Computed values

MACE-MPA-0 (machine-learned potential) gives rhombohedral bismuth iron oxide (-3% biaxial strain in the (0001) plane) (remark: without LO-TO splitting) a highest optical phonon frequency at Γ of 477 cm^-1. Measurements on unstrained BiFeO3 (rhombohedral R3c) find a highest zone-centre phonon of 525 cm⁻¹ (bulk sample, E mode, Raman spectroscopy).